{"formula": "Hf2Zr2Si4Se3S", "sg": "I4mm", "xc": "PBE", "unit cell volume [Å³]": 443.5, "number of formula units Z": 2}